1. HfN2Zr (Pmma): PET-OMAD-S (machine-learned potential) cell volume V 92.24 Å³, number of formula units Z 2, volume per atom 11.53 Å³
2. AlMo (P2/m): SevenNet-0 (machine-learned potential) cell volume V 94.96 Å³, number of atoms in the cell 6